At the r²SCAN+D4 level, CuAu2TaSe4 (P-42m) shows a ρ of 7.75 g/cm³ and a ΔE vs. competing phases of 56 meV atom⁻¹.
At the r²SCAN+rVV10 level, KZn4As3 (P4/mmm, #123) shows a ρ of 5.12 g/cm³ and a cohesive energy of 2.48 eV/atom.
When BaMnO4 (Pnma) is measured, the density is 4.85 g/cm³ (298 K). At the r²SCAN+U level, BaMnO<sub>4</sub> (#88) shows a ρ of 4.56 g/cm³, a ΔE vs. competing phases of 104 meV atom⁻¹ and a Fermi-level density of states of 0.09 per eV per atom.
According to r²SCAN+rVV10, Rb<sub>2</sub>HfBr<sub>6</sub> (#186) has a ρ of 4.69 g/cm³, a ΔE vs. competing phases of 8 meV atom⁻¹ and a cohesive energy of 3.77 eV/atom.
According to r2SCAN, HfPtGa (#190) has a ρ of 14.27 g/cm³, a cohesive energy of 6.00 eV/atom and a Fermi-level density of states of 0.34 per eV per atom.
At the PBEsol level, Cu<sub>4</sub>Br<sub>3</sub>Cl (#215) shows a ρ of 5.238 g/cm³, a ⟨d<sub>NN</sub>⟩ of 2.342 Å, an a of 5.516 Å, a Br–neighbour distance averaged over the 4 closest atoms of 2.422 Å and a Cl–neighbour distance averaged over the 4 closest atoms of 2.294 Å.
According to r²SCAN+rVV10, PtTe (#166) has a ρ of 11.26 g/cm³, a ΔE vs. competing phases of 154 meV atom⁻¹, a cohesive energy of 4.53 eV/atom and a Fermi-level density of states of 0.49 per eV per atom.
At the r²SCAN+rVV10 level, GeSiP2 (P3m1) shows a ρ of 3.16 g/cm³, a ΔE vs. competing phases of 56 meV atom⁻¹ and a cohesive energy of 4.07 eV/atom.